Computed values

1. BaSi2P2 [P4_2mc], N replacing P (N_P), at the chemical potential limit most favorable to the defect: r2SCAN with HSE06 band edges formation energy with Fermi level at valence band top (charge 0) 1.53 eV
2. CaB4S7 [Pmn2_1], vacant Ca site (Va_Ca), at the chemical potential limit most favorable to the defect: r2SCAN with HSE06 band edges formation energy with Fermi level at valence band top (charge +2) 0.36 eV, formation energy with Fermi level at valence band top (charge +1) 1.72 eV, formation energy with Fermi level at valence band top (charge 0) 2.25 eV, formation energy with Fermi level at valence band top (charge -1) 2.89 eV, formation energy with Fermi level at valence band top (charge -2) 4.02 eV
3. CuMg2InS4 [I-42m], Zn replacing Cu (Zn_Cu), at the chemical potential limit most favorable to the defect: r2SCAN with HSE06 band edges (remark: further charges may be stable) formation energy with Fermi level at valence band top (charge +1) -1.21 eV, formation energy with Fermi level at valence band top (charge -1) 4.11 eV
4. Cd2OSe [I-42d], F replacing O (F_O), at the chemical potential limit most favorable to the defect: r2SCAN with HSE06 band edges (remark: Its formation energy is below zero at every Fermi level, so either the crystal takes up this defect in bulk, or a competing phase that would limit it isn't listed) formation energy with Fermi level at valence band top (charge +1) -1.06 eV
5. Cu2HgSiTe3S [Cm], N on S's site, in the growth that favours it most: r2SCAN+rVV10 with HSE06 band edges formation energy with Fermi level at valence band top (charge 0) 3.14 eV, formation energy with Fermi level at valence band top (charge -1) 3.16 eV
6. ZnBe2Se3 [Cc], Li replacing Zn (Li_Zn), at the chemical potential limit most favorable to the defect: r2SCAN with HSE06 band edges formation energy with Fermi level at valence band top (charge 0) 1.31 eV, formation energy with Fermi level at valence band top (charge -1) 1.41 eV
7. dirubidium tungstate (Rb2WO4) [C2/m], H interstitial (H_i), at the chemical potential limit most favorable to the defect: r2SCAN with HSE06 band edges formation energy with Fermi level at valence band top (charge +1) -2.13 eV, formation energy with Fermi level at valence band top (charge 0) 2.53 eV, formation energy with Fermi level at valence band top (charge -1) 6.26 eV
8. ordered AgGa0.5Al0.5O2 [P-3m1], Dy at the Ag position, in equilibrium with the phases into which the crystal would decompose: r2SCAN with HSE06 band edges (remark: further charges may be stable) formation energy with Fermi level at valence band top (charge +2) 2.66 eV, formation energy with Fermi level at valence band top (charge +1) 4.65 eV, formation energy with Fermi level at valence band top (charge 0) 7.00 eV
9. InGeO3 [P-31m], O vacancy, in the growth that favours it most: r2SCAN with HSE06 band edges formation energy with Fermi level at valence band top (charge +2) -1.06 eV, formation energy with Fermi level at valence band top (charge +1) 0.02 eV, formation energy with Fermi level at valence band top (charge 0) 1.26 eV
10. Ag2HgSnTe2S2 [C2], Sb replacing Sn (Sb_Sn), at the chemical potential limit most favorable to the defect: r2SCAN+rVV10 with HSE06 band edges formation energy with Fermi level at valence band top (charge +1) 0.04 eV
11. Rb2Te3 [Pnma], F replacing Te (F_Te), 4c site at fractional coordinates (0.24, 0.25, 0.78), growth optimized for forming this defect: r2SCAN+rVV10 with HSE06 band edges formation energy with Fermi level at valence band top (charge +1) 0.97 eV, formation energy with Fermi level at valence band top (charge 0) 1.33 eV, formation energy with Fermi level at valence band top (charge -1) 1.99 eV
12. magnesium tin nitride (MgSnN2) [Pna2_1], Li replacing Mg (Li_Mg), in equilibrium with the competing phases the host would decompose into: r2SCAN with HSE06 band edges (remark: further charges may be stable) formation energy with Fermi level at valence band top (charge +1) 3.23 eV, formation energy with Fermi level at valence band top (charge 0) 2.46 eV, formation energy with Fermi level at valence band top (charge -1) 3.19 eV
13. Mg2Ge3O8 [C2/m], N replacing O (N_O), Wyckoff position 4i (0.1, 0, 0.37), at the chemical potential limit that most favours the defect: r2SCAN with HSE06 band edges (remark: further charges may be stable) formation energy with Fermi level at valence band top (charge 0) 3.02 eV, formation energy with Fermi level at valence band top (charge -1) 5.45 eV
14. MgBe2S3 [Cc], Be-on-Mg antisite defect (Be_Mg), at the chemical potential limit most favorable to the defect: r2SCAN with HSE06 band edges formation energy with Fermi level at valence band top (charge +2) 0.14 eV, formation energy with Fermi level at valence band top (charge +1) -0.14 eV, formation energy with Fermi level at valence band top (charge 0) 0.01 eV, formation energy with Fermi level at valence band top (charge -2) 9.16 eV
15. C15H15NSe2 [P-1], vacant C site (Va_C), Wyckoff 2i, x = 0.19, y = 0.49, z = 0.4, at equilibrium with the decomposition phases: r2SCAN+rVV10 with HSE06 band edges formation energy with Fermi level at valence band top (charge +2) -0.66 eV, formation energy with Fermi level at valence band top (charge +1) 0.48 eV, formation energy with Fermi level at valence band top (charge 0) 0.08 eV
16. SrMg2As2 [P-3m1], Li replacing Sr (Li_Sr), at the chemical potential limit most favorable to the defect: r2SCAN+rVV10 with HSE06 band edges formation energy with Fermi level at valence band top (charge 0) 1.41 eV, formation energy with Fermi level at valence band top (charge -1) 1.46 eV